YbPdLi4 (F-43m) was studied in PBEsol, where its conventional cell volume equals 416.9 Å³ and its number of formula units Z equals 4.